Simulation summary

* tetragonal K3ZnNi2F9 (#123): r2SCAN+U quadrupole coupling size (Ni) 1.55 MHz, highest NQR line (Ni) 0.775 MHz
* ScMn6Sn2Ge4 (P6/mmm): r2SCAN meta-GGA quadrupole coupling size (Mn) 31.0 MHz, highest NQR line (Mn) 8.30 MHz, field gradient Vzz (Sn) -5.51 ×10²¹ V/m², field gradient's asymmetry (Sn) 0.00